Calculated properties

With r2SCAN+rVV10 with HSE06 band edges, we obtain for P-3m1 La2O2S(0001) on P-3m1 Pd3P2S8(0001) a valence offset (film less substrate) of 1.47 eV and a conduction offset (film less substrate) of 3.03 eV.

With GGA-PBEsol, we obtain for the (1-10) facet of triclinic TiV5 [P-1] a work function of 4.2 eV.

Calculations on monoclinic Sr2YbSi3O9 [C2/c] with r2SCAN meta-GGA yield a magnetic moment of 0.0 μB/atom.

Calculations on Pr on Cd's site in CdZnS2 [Pmc21] (in the growth that favours it most) with r2SCAN with HSE06 band edges yield a formation energy with Fermi level at valence band top (charge +1) of -0.53 eV, a formation energy with Fermi level at valence band top (charge 0) of 2.05 eV and a formation energy with Fermi level at valence band top (charge -1) of 5.24 eV.

With HSE06 hybrid DFT, we obtain for a neutral Cs vacancy in Cs2N3Br [P4/mbm] (24-atom cell, from the pure elements) a formation energy of 4.4 eV.

In experiments on KO2 (I4/mmm), the density is 2.16 g/cm³ (298 K). Calculations on monoclinic KO2 [C2/c] with r2SCAN meta-GGA yield an energy above hull of 56 meV/atom, a cohesive energy of 3.07 eV/atom and a density of 2.05 g/cm³.

With r2SCAN meta-GGA, we obtain for cubic LaCu4Au [F-43m] a nearest neighbours (Cu–Cu) of 2.52 Å, a nearest neighbours (Cu–Au) of 3.00 Å and a nearest neighbours (La–Cu) of 3.01 Å.

Calculations on cubic Fr2LuInI6 [Fm-3m] with r2SCAN with spin–orbit coupling yield a valence spin splitting of 0.00 meV, a valence spin splitting coefficient α of 0.00 eV Å, a conduction spin splitting of 0.00 meV and a conduction spin splitting coefficient α of 0.00 eV Å.

With r2SCAN meta-GGA, we obtain for the (100) facet of monoclinic Ba2InSn [P21/m] (terminated by In over Ba) a work function of 3.0 eV.

Calculations on Pmmn Cu3Al(001)/Pm-3m ScPt3(111) with r2SCAN+rVV10 yield a work of separation of 3.64 J/m², a shortest distance across of 2.41 Å and a contact potential of -0.507 eV.

With GGA-PBEsol, we obtain for Ti substituting for Sc in Sc4C3 [I-43d] (1 in 32) a substitution energy of 0.3 eV.

With HSE06, on the structure from r2SCAN+rVV10, we obtain for cubic PtGeSe [P213] an electronic permittivity in HSE06 of 18.37.

Calculations on hexagonal MgZr3 [P-6m2] with r2SCAN meta-GGA yield a lattice constant a of 3.193 Å, a lattice constant c of 10.55 Å, a density of 5.311 g/cm³ and a mean distance to the nearest neighbour of 3.166 Å.

Calculations on tetragonal In2Ga2BSb5 [I-4m2] with r2SCAN meta-GGA yield a lowest optical phonon at the zone centre (negative if imaginary) of 36.39 cm⁻¹.

With r2SCAN meta-GGA, we obtain for TiRhGa5 [P4/mmm] a states at the Fermi level per eV per atom of its element (Ti 3d) of 0.99, a states at the Fermi level per eV per atom of its element (Rh 4d) of 0.26, a states at the Fermi level per eV per atom of its element (Ga 4s) of 0.052 and a states at the Fermi level per eV per atom of its element (Ga 4p) of 0.16.

Calculations on the (11-20) facet of rhombohedral Ge5Si4C [R3m] (thickness t = 3.8 Å) with HISS yield a calculated smallest direct gap of 0.454 eV.